According to HSE06 hybrid DFT, YCrF<sub>6</sub> (R-3) ((0001) plane strained biaxially by -4.5%) has a unit cell dimension a of 5.502 angstrom, a crystallographic density D<sub>x</sub> of 3.376 g/cm3, an average nearest-neighbor distance of 1.937 angstrom, a minimum distance from Y to its nearest neighbors of 2.170 angstrom and a first-shell Y bond distance (max.) of 2.170 angstrom.

According to DD-RSH-CAM, substitutional S on the F site in SbO<sub>2</sub>F (Cc) (remark: further charges may be stable) has a transition level (3+/+) above E<sub>v</sub> of 2.56 eV, a transition level (3+/+) below E<sub>c</sub> of 2.38 eV, a donor level (+/0) above E<sub>v</sub> of 3.70 eV, an acceptor level (0/-) above E<sub>v</sub> of 3.88 eV and an acceptor level (0/-) below E<sub>c</sub> of 1.06 eV.